Within LAK, WO$_{3}$ (tungsten trioxide) in P$\bar{4}$2$_{1}$m (-2.4% strain along [001], no Poisson relaxation) (remark: doubtful) is found to have a m$_{h}$* (harmonic average over directions) of 1.692 m0.
Within DFT (r2SCAN), ScCo$_{2}$Ga$_{3}$ in P6/mmm is found to have an ε′(633 nm) of -0.81 and an imaginary part of the dielectric function at 633 nm of 18.